First-principles data

ScInGa2O6 (space group P-3m1) by DFT (PBEsol) => static relative permittivity 18.0
LuBa$_2$RbS$_4$ (space group Cmmm) by r2SCAN+rVV10 => static relative permittivity 12.8
NbO$_4$Cl (space group P2$_1$) by r2SCAN+rVV10 => static relative permittivity 33.9
TlAl2P3 (space group I-4m2) by DFT (PBE) (remark: doubtful) => static relative permittivity 14.7